Formula & Symmetry & Functional & Result \\
\hline
orthorhombic zinc silicon nitride & Pna21 & DFT-PBEsol & cell volume V (Z = 4) 164.8 Å³ \\
orthorhombic Sc12Ni5Bi & Immm & DFT-r2SCAN & cell volume V (36 atoms) 718.2 Å³ \\
ScRhIn2 & Cmcm & DFT-r2SCAN & cell volume V 323.0 Å³; number of atoms in the cell 16 \\
triclinic C19H16N2O4 & P1 & r²SCAN+rVV10 & cell volume V (41 atoms) 369.8 Å³ \\
monoclinic NbVO5 & Cm & PET-OMat-S+D3(BJ) (machine-learned potential) & cell volume V 189.4 Å³; number of formula units Z 2; volume per atom 13.53 Å³ \\
hexagonal In2SnN & P63/mmc & MACE-MPA-0 (machine-learned potential) & cell volume V (Z = 2) 166.9 Å³ \\
red bronze KMo3O9 & C2/m & MS2 & cell volume V 725.9 Å³; number of atoms in the cell 52 \\
trigonal WMo5N6 & P-3m1 & DFT-PBE & cell volume V 120.8 Å³; number of atoms in the cell 12; volume per atom 10.07 Å³ \\
cubic SbAl3As4 & P-43m & GFN1-xTB (tight binding) & cell volume V 189.7 Å³; number of atoms in the cell 8 \\
cubic DyCu3Mn4O12 & Im-3 & DFT-r2SCAN & cell volume V (40 atoms) 378.0 Å³ \\
rhombohedral copper disulphide & R-3m & rev-vdW-DF2 & cell volume V (hexagonal axes, 9 atoms) 145.1 Å³ \\
trigonal NiAs2O6 & P-31m & r²SCAN+rVV10 & cell volume V 86.51 Å³; number of atoms in the cell 9 \\